Task: estimate the r2SCAN+rVV10 result for C₈H₁₆F₄O₂Te in P1̄, triclinic.
Answer: effective electron mass at 2° to the a direction 5.6 m_e and electron effective mass me* at 15° from the (001) normal 13 m_e